Computed values

AgAuBaIn in R3m was studied in r2SCAN meta-GGA, where its unscreened plasma energy of free electrons equals 4.92 eV, its least unscreened plasma energy over polarisations equals 2.12 eV, its lowest plasmon equals 7.79 eV, its plasmonic quality −ε1/ε2 at 633 nm equals 0.92, its sunlight absorbed by an opaque piece equals 38 % and its daylight through a 10 nm film equals 50 %.

Within r2SCAN+rVV10, BrHg2Sb in Pmma is found to have a calculated band gap of 0.3 eV.